Task: estimate the r²SCAN+rVV10 result for Fd-3m TiW(110) [bcc (110)] on Fm-3m TiC(100), fit 2.
Answer: W_sep 4.37 J/m2, shortest distance across the interface 2.11 Å and Φ(TiW) − Φ(TiC) 0.0435 eV

Task: estimate the r²SCAN+rVV10 result for tetragonal TiAlN2(001) [rock salt (100)] grown on hexagonal YCuO2(11-20) (remark: this method failed a lab check: work of separation).
Answer: W_sep 1.69 J/m2

Q: What does r²SCAN+rVV10 give for trigonal ZrSe2(0001) grown on cubic MgTe2(110)?
A: The W_sep is 0.221 J/m2, the shortest distance across the interface is 2.97 Å and the interface dipole (ID) is 0.232 eV.

Task: estimate the r²SCAN+rVV10 result for Na(110) on top of Al-terminated Ti2AlN(0001).
Answer: W_sep 0.870 J/m2, adhesion energy Wad (capped at twice the metal's surface energy) 0.526 J/m2, contact angle (CA) 0 degrees and interfacial separation 2.75 Å